Calculated properties

formula  space group  method  resistivity–mean free path product along the worst axis [×10⁻¹⁶ Ω m²]
Hf3Se  #82  DFT-r2SCAN  40.0
La2Pt3Ge  Pmm2  DFT-r2SCAN  25.1